r2SCAN+U run on rhombohedral Co2Ti3NbP6O24 (R3) finished: field gradient Vzz (Nb) = -3.74 ×10²¹ V/m², field gradient's asymmetry (Nb) = 0.00, quadrupole coupling size (Nb) = 28.9 MHz, highest NQR line (Nb) = 4.82 MHz
r2SCAN run on rhombohedral V6CN3 (R3) finished: field gradient Vzz (C) = 0.20 ×10²¹ V/m², field gradient's asymmetry (C) = 0.00
r2SCAN run on tetragonal Sn2NiFeNb2 (I-42d) finished: field gradient Vzz (Ni) = -0.79 ×10²¹ V/m², field gradient's asymmetry (Ni) = 0.00, quadrupole coupling size (Ni) = 3.11 MHz, highest NQR line (Ni) = 1.55 MHz, field gradient Vzz (Sn) = -1.82 ×10²¹ V/m², field gradient's asymmetry (Sn) = 0.87
r2SCAN run on tetragonal Ag2RuSc3 (P4/mmm) finished: field gradient Vzz (Ru) = 5.11 ×10²¹ V/m², field gradient's asymmetry (Ru) = 0.00, quadrupole coupling size (Ru) = 56.8 MHz, highest NQR line (Ru) = 17.1 MHz, field gradient Vzz (Ag) = -2.21 ×10²¹ V/m², field gradient's asymmetry (Ag) = 0.00